Computed values

r2SCAN+U gives monoclinic Ba<sub>2</sub>CuF<sub>6</sub> (C2/m, no. 12) a nearest neighbours (Cu–F) of 1.92 Å and a nearest neighbours (Ba–F) of 2.71 Å.